DFT results

According to r²SCAN, YSc<sub>5</sub>Cu<sub>6</sub> (space group Immm, #71) has a g(E<sub>F</sub>) of 0.63 per eV per atom. At the r2SCAN+rVV10 level, Cu(O<sub>2</sub>)F (space group C222<sub>1</sub>, #20) shows a g(E<sub>F</sub>) of 0.12 per eV per atom. At the r²SCAN level, ZrIrGa4 (space group Cmcm) shows a g(E<sub>F</sub>) of 0.32 per eV per atom. According to r²SCAN, CaZn<sub>7</sub>Al<sub>5</sub> (space group Imm2, #44) has a g(E<sub>F</sub>) of 0.29 per eV per atom. According to r²SCAN, Ni<sub>3</sub>Mn<sub>3</sub>S<sub>8</sub> (space group R-3m, #166) has a g(E<sub>F</sub>) of 0.41 per eV per atom. At the r2SCAN+U level, MnGa<sub>2</sub>AsO<sub>8</sub> (space group Cmmm, #65) shows a g(E<sub>F</sub>) of 0.37 per eV per atom. At the r²SCAN level, Ca3IrC4 (space group C2/m) shows a g(E<sub>F</sub>) of 0.24 per eV per atom. According to r²SCAN, Al<sub>2</sub>CrS<sub>4</sub> (space group Fd-3m, #227) has a g(E<sub>F</sub>) of 0.44 per eV per atom. According to r²SCAN, SrMg<sub>7</sub>Ag<sub>5</sub> (space group Imm2, #44) has a g(E<sub>F</sub>) of 0.43 per eV per atom. According to r²SCAN, Ca<sub>2</sub>ZnSn<sub>2</sub> (space group C2/m, #12) has a g(E<sub>F</sub>) of 0.21 per eV per atom. According to r²SCAN, Y<sub>3</sub>MgFe<sub>8</sub> (space group R3m, #160) has a g(E<sub>F</sub>) of 0.64 per eV per atom. At the r²SCAN level, Y5Sn3 (space group I4/mcm) shows a g(E<sub>F</sub>) of 0.52 per eV per atom. At the r²SCAN level, Cu<sub>2</sub>ZnGa (space group Fm-3m, #225) shows a g(E<sub>F</sub>) of 0.18 per eV per atom. At the r²SCAN level, Ti<sub>4</sub>CuInN<sub>2</sub> (space group P-6m2, #187) shows a g(E<sub>F</sub>) of 0.55 per eV per atom. According to r²SCAN, Sc<sub>2</sub>CuIn<sub>3</sub> (space group Pmm2, #25) has a g(E<sub>F</sub>) of 0.56 per eV per atom. According to r²SCAN, Ca<sub>2</sub>Ga<sub>3</sub>Si (space group Cm, #8) has a g(E<sub>F</sub>) of 0.34 per eV per atom.